First-principles data

The (10-10) surface of Zr5Pb3Ge (P63/mcm) was studied in the study of adsorption in HSE06+D4 (starting from r2SCAN's structures), where its H adsorption energy (HSE06+D4) equals -1.18 eV, its S adsorption energy (HSE06+D4) equals -3.44 eV and its HSE06+D4 adsorption energy difference (H minus S) equals 2.26 eV.